Task: estimate the DFT-HSE06 result for a V(O) center in glassy O66.67Te33.33 (remark: this method missed its lab check; a learned potential made the glass; only 2 of 6 sites gave a value).
Answer: std. dev. over sites, vertical level vs. VBM, +2 → +1 0.23 eV

Task: estimate the r2SCAN+rVV10 result for amorphous As5Te78S11Se6 (remark: a learned potential made the glass; this method failed its lab check; its conductivities tend to be low).
Answer: thermal conductivity at 100 K from Allen-Feldman theory 0.134 W m⁻¹ K⁻¹, thermal conductivity at 150 K from Allen-Feldman theory 0.138 W m⁻¹ K⁻¹, thermal conductivity at 200 K from Allen-Feldman theory 0.140 W m⁻¹ K⁻¹, thermal conductivity at 250 K from Allen-Feldman theory 0.141 W m⁻¹ K⁻¹, thermal conductivity at 400 K from Allen-Feldman theory 0.142 W m⁻¹ K⁻¹ and thermal conductivity at 500 K from Allen-Feldman theory 0.142 W m⁻¹ K⁻¹

Q: What does DFT-r2SCAN give for Cs2PdIrO4 (Amm2, #38)?
A: The Ir-site μ_spin magnitude (incl. SOC) is 1.11 μB and the O-site μ_spin magnitude (incl. SOC) is 0.26 μB.

Task: estimate the DFT-r2SCAN result for Sr3IrIn3Ge2 (P-62m, #189).
Answer: In NQCC (absolute value) 190 MHz, maximum indium nuclear quadrupole resonance (NQR) frequency 31.4 MHz, Ge-site V_zz -17.7 ×10²¹ V/m², η of the EFG at Ge 0.00, Ge NQCC (absolute value) 83.8 MHz and maximum germanium nuclear quadrupole resonance (NQR) frequency 14.0 MHz

Task: estimate the DFT-r2SCAN result for Sc2Mg3Au2Zn (P-4m2, #115).
Answer: per-atom electron population of the occupied Sc(3d) states 2.3, barycentre of the filled part of the Sc 3d band referenced to the Fermi energy -1.69 eV, per-atom electron population of the occupied Au(5d) states 9.7, barycentre of the filled part of the Au 5d band referenced to the Fermi energy -5.03 eV, per-atom electron population of the occupied Zn(3d) states 10 and barycentre of the filled part of the Zn 3d band referenced to the Fermi energy -7.49 eV

Task: estimate the r2SCAN+SOC result for n-type conduction in matlockite-type TbOCl.
Answer: maximum power factor divided by relaxation time at 300 K with a Seebeck coefficient magnitude of at least 100 μV/K 3.1 ×10¹⁰ W/(m K² s)

Task: estimate the vdW-DF2 result for NaIrSSe (R3m, #160).
Answer: lowest Γ-point phonon frequency excluding acoustic modes (imaginary reported as negative) -28.19 cm⁻¹

Q: What does r2SCAN+rVV10 give for InNbO3 (R-3, #148) (remark: without LO-TO splitting)?
A: The ω_max(Γ) is 755 cm⁻¹.

Task: estimate the DFT-r2SCAN result for La2RuRh3 (P63/mmc, #194).
Answer: minimum Ru–Rh interatomic distance 2.69 Å and minimum La–Rh interatomic distance 3.15 Å

Q: What does DFT-PBEsol give for HfNbN (P4/nmm, #129)?
A: The density of states within about 0.2 eV of the Fermi energy is 0.482 states/eV per atom, the G_H is 112.3 GPa, the polycrystalline Young's modulus (Hill) is 288.7 GPa, the elastic constant C11 is 341.0 GPa, the elastic constant C12 is 166.8 GPa and the elastic constant C13 is 146.5 GPa.

Task: estimate the DFT-PBEsol result for AlTaPt2 (Pmm2, #25).
Answer: lowest Γ-point phonon frequency excluding acoustic modes (imaginary reported as negative) 58.63 cm⁻¹

Task: estimate the DFT-r2SCAN result for AgGa (P-6m2, #187).
Answer: ε″ (interband, 0.5 eV) 14, ε″ (interband, 0.75 eV) 44, ε″ (interband, 1 eV) 82, ε″ (interband, 1.25 eV) 61, ε″ (interband, 1.5 eV) 41 and ε″ (interband, 2 eV) 19

Task: estimate the r2SCAN+rVV10 result for Cs3BeBr5 (I4/mcm, #140).
Answer: hull distance 3 meV atom⁻¹, cohesive energy (E_coh) 3.33 eV per atom and volumetric mass density 4.11 g/cm³

Task: estimate the DFT-r2SCAN result for BaGe7P12 (R-3, #148).
Answer: B/G ratio 1.33, longitudinal wave velocity 5.10 km/s, transverse elastic wave velocity v_t 3.12 km/s, average elastic wave velocity v_m 3.44 km/s, Debye characteristic temperature 367 K and minimum lattice thermal conductivity 0.81 W m⁻¹ K⁻¹

Task: estimate the DFT-r2SCAN result for Mn6RuRh (P4/mmm).
Answer: ε″ (interband, 3 eV) 18 and ε″ (interband, 5 eV) 9.2

Q: What does DFT-r2SCAN give for MnPd7As2Te2 (I4/mmm, #139)?
A: The saturation magnetisation μ_0M_s is 0.23 T and the spin polarization at E_F is 18 %.

Task: estimate the r2SCAN with HSE06's shift result for amorphous Hf67Y33 oxide (remark: a learned potential made the glass).
Answer: calculated Tauc band gap 5.451 eV and optical constant n at 633 nm 2.062

Q: What does r2SCAN+rVV10 give for RbNaCa2I6 (R-3)?
A: The formation energy is -1.72 eV per atom.

Q: What does r2SCAN+rVV10 give for VHTe2 (R3m, #160)?
A: The hole eff. mass (ab plane) is 0.59 m0 and the hole eff. mass (c direction) is 1.8 m0.

Q: What does DFT-r2SCAN give for Pd7AgP2 (I4/mmm)?
A: The Ag-site V_zz is 0.31 ×10²¹ V/m², the η of the EFG at Ag is 0.00 and the P-site V_zz is 0.04 ×10²¹ V/m².

Q: What does r2SCAN+rVV10 give for Ag2SbCl8 (C2/m)?
A: The absorption cross section per unit volume of a small sphere in water from 400 to 700 nm is 15 μm²/μm³ and the absorption cross section per unit volume of a small sphere in water from 700 to 1350 nm is 6.3 μm²/μm³.

Task: estimate the r2SCAN+rVV10 result for KTlSn2Br6 (R3, #146).
Answer: minimum Sn–Br interatomic distance 2.77 Å, minimum K–Br interatomic distance 3.26 Å and minimum Tl–Br interatomic distance 3.33 Å

Q: What does DFT-r2SCAN give for the (100) facet of MnRu6Si5 (Cmmm, #65) (MnRu6Si5-terminated, with MnRu6Si5 beneath)?
A: The change in distance of the outermost Mn atoms from the slab midplane on relaxation is 0.22 Å and the change in distance of the outermost Ru atoms from the slab midplane on relaxation is -0.10 Å.

Q: What does r2SCAN with HSE06 band edges give for a Sc(Nb) center in wolframite-type ScNbO4 (P2/c, #13) (remark: further charges may be stable)?
A: The triple donor level (+3/+2) above E_v is 0.68 eV, the triple donor level (+3/+2) below E_c is 4.45 eV, the transition level (+2/−1) above E_v is 1.04 eV, the transition level (+2/−1) below E_c is 4.09 eV, the double acceptor level (−1/−2) above E_v is 1.41 eV and the double acceptor level (−1/−2) below E_c is 3.72 eV.